Formula, Symmetry, Functional, Result
Ba2IrAgN, P4/mmm, MACE-MPA-0 (machine-learned potential), cell volume V (5 atoms) 135.2 Å³
zinc tantalate, No. 137, r2SCANh, unit cell volume 428.4 Å³; number of formula units Z 4
ZrTiSb, No. 129, DFT-r2SCAN, unit-cell volume (Z = 2) 123.2 Å³
C₁₆H₈O₃, No. 19, rVV10, unit-cell volume 1059 Å³; number of formula units Z 4; volume per atom 9.810 Å³